[r2SCAN meta-GGA] Ti8N5 in P-4m2: r2SCAN-calculated hydrogen adsorption energy ΔE_H = -0.871 eV
[r2SCAN meta-GGA] NbB3 in C2/c, (0 0 1) surface: r2SCAN-calculated hydrogen adsorption energy ΔE_H = -0.657 eV